DFT results

With r²SCAN+rVV10, we obtain for Fm$\bar{3}$m TiN(100) on a P4$_{2}$/mnm IrO$_{2}$(110) substrate an ideal work of separation (W$_{sep}$) of 2.54 J/m2, a closest atomic contact across the interface of 1.89 Å and a work function of TiN minus that of IrO$_{2}$ of -3.23 eV. With PET-OMAD-S (machine-learned potential), we obtain for tetragonal PbSnZnSe$_{3}$ (space group I4mm, #107) a mean atomic volume of 24.8 Å³/atom. Calculations on C26H22Cl2IrN6 (space group P-1) with hybrid DFT (HSE06) yield a theoretical electronic band gap of 0.90 eV. With r²SCAN+U, we obtain for tetragonal CoAs$_{2}$O$_{4}$ (space group P4$_{2}$/m, #84) an avg. on-site spring constant k of Co of 198 N/m, an avg. on-site spring constant k of As of 353 N/m and an avg. on-site spring constant k of O of 212 N/m. Calculations on electrons in the conduction band of orthorhombic Ge(PO$_{4}$)F (space group Pnma, #62) with r²SCAN+SOC yield a Seebeck coefficient at 900 K and a carrier concentration of 1e+18 cm⁻³ of -553 uV/K, a Seebeck coefficient at 900 K and a carrier concentration of 1e+19 cm⁻³ of -356 uV/K and a Seebeck coefficient at 900 K and a carrier concentration of 1e+20 cm⁻³ of -172 uV/K. Calculations on rhombohedral LiTb$_{2}$FeO$_{6}$ (space group R$\bar{3}$, #148) with r²SCAN+U yield an effective mass of conduction electrons within the a–b plane of 5.8 m_e and a c-axis electron effective mass of 2.0 m_e. Calculations on orthorhombic IrZnIn (space group Imma, #74) with DFT (r2SCAN) yield a shear elastic modulus of 61.1 GPa, an elastic modulus of 159 GPa, a Poisson's coefficient ν of 0.30, a crystal density of 10.7 g cm⁻³, a hydrostatic bulk modulus of 132 GPa and an A^U of 1.3. With DFT (r2SCAN), we obtain for monoclinic CaPb$_{2}$PuO$_{6}$ (space group P2$_{1}$/c, #14) a saturation magnetisation μ_0M_s of 0.15 T. With DFT (r2SCAN), we obtain for tetragonal HfZrMnRu (space group P4mm, #99) an electronic density of states at the Fermi level N(E$_{F}$) of 0.74 per eV per atom. Calculations on Fr2TlYI6 (space group Fm-3m) with r²SCAN+rVV10 yield an energy above the convex hull of 41 meV atom⁻¹, a crystal density of 5.02 g cm⁻³ and a DFT+SOC formation energy of -1.455 eV/atom. With DFT (r2SCAN), we obtain for orthorhombic La$_{4}$Ir$_{3}$Pd (space group Pmm2, #25) a bulk modulus K of 90 GPa. With hybrid DFT (HSE06), we obtain for orthorhombic CaSc$_{2}$S$_{4}$ (space group Pnma, #62) a theoretical electronic band gap of 2.26 eV. Calculations on monoclinic C$_{5}$H$_{4}$ClIN$_{4}$O (space group P2$_{1}$/c, #14) with r²SCAN+rVV10 yield an I quadrupolar coupling constant C$_{Q}$ (absolute value) of 1896 MHz, a highest I NQR frequency of 566 MHz, a chlorine electric field gradient (V$_{zz}$) of 35.0 ×10²¹ V/m², an electric field gradient asymmetry η at the chlorine nucleus of 0.21, a Cl quadrupolar coupling constant C$_{Q}$ (absolute value) of 69.1 MHz and a highest Cl NQR frequency of 34.8 MHz. With DFT (r2SCAN), we obtain for hexagonal LaY$_{2}$Co$_{6}$ (space group P6/mmm, #191) a Bader volume averaged over La sites of 21.1 Å³, a Bader volume averaged over Y sites of 15.8 Å³ and a Bader volume averaged over Co sites of 18.7 Å³. With r²SCAN+rVV10, we obtain for CdBi2 (space group C2/m) an energy width ΔE of the hyperbolic window of 0.00 eV and a mean ε2 over 800–2500 nm (interband only, no Drude term) of 69. Calculations on tetragonal YIr$_{2}$Ga$_{2}$ (space group P4/nmm, #129) with DFT (r2SCAN) yield a theoretical electronic band gap of 0.00 eV. With PET-MAD-S 1.6 (machine-learned potential), we obtain for tetragonal Sr$_{2}$AgAu$_{4}$Sb$_{3}$ (space group P$\bar{4}$m2, #115) a formation energy of -0.57 eV/atom. Calculations on tetragonal MgHgTe$_{2}$ (space group I$\bar{4}$2d, #122) (temperature: 300, mass of: Mg, mass: 200.6) with Boltzmann equation in r²SCAN, with Mg's mass set to 200.6 yield a relative coherence contribution to the lattice thermal conductivity at 300 K (BTE, r2SCAN, one element's mass changed) of 7.19 %, a four-phonon scattering fraction for heat-carrying modes at 300 K from the Boltzmann transport equation with r2SCAN and an altered atomic mass for one element of 36.9 %, a Λ$_{50}$ at 300 K (phonon BTE, r2SCAN, mass of one element changed) of 41.8 nm, a lattice thermal conductivity along the a axis at 300 K from the Boltzmann transport equation in r2SCAN with the atomic mass of one element changed of 1.14 W/m-K, a b-axis lattice thermal conductivity at 300 K (BTE, r2SCAN) with the atomic mass of one element changed of 1.14 W/m-K and a κ$_{ph}$ ∥ c (300 K, phonon BTE, DFT-r2SCAN, modified mass for one element) of 1.18 W/m-K. With DFT (r2SCAN), we obtain for orthorhombic Ca$_{8}$AgAl$_{2}$ (space group Immm, #71) a first-neighbor distance r(Ca–Ca) of 3.16 Å, a Ca–Ag nearest-neighbor distance of 3.27 Å and a Ca–Al nearest-neighbor distance of 3.31 Å. Calculations on orthorhombic PtSO$_{4}$ (space group I222, #23) with r²SCAN+rVV10 yield a c-axis electron effective mass of 1.0 m_e, an effective mass of electrons along the crystallographic a axis of 1.1 m_e and an electron mass parallel to the b-axis of 50 m_e. Calculations on Co2FeAl (space group Fm-3m) (-1.2% uniaxial strain along [001]) with DFT (PBEsol) yield a magnetization M of 1.23 μB per atom. Experimentally, unstrained Co2FeAl (Heusler, Fm-3m) has a saturation moment per atom of 1.24 μB. With DFT (r2SCAN), we obtain for tetragonal Mn$_{3}$Pd$_{12}$Cu (space group P4/mmm, #123) a Bader volume averaged over Mn sites of 10.8 Å³, a Bader volume averaged over Pd sites of 15.9 Å³ and a Bader volume averaged over Cu sites of 11.3 Å³. Calculations on V$_{\mathrm{Sr}}$ in orthorhombic SrCaSi (space group Pnma, #62) with hybrid DFT (HSE06) (remark: further charges may be stable) yield a transition level ε(+2/-2) measured from the VBM of 0.13 eV and a transition level ε(+2/-2) measured down from the CBM of 0.73 eV. With DFT (PBEsol), we obtain for monoclinic Ta$_{4}$V$_{4}$AlSn$_{3}$ (space group P2/m, #10) a mean atomic volume of 16.6 Å³/atom.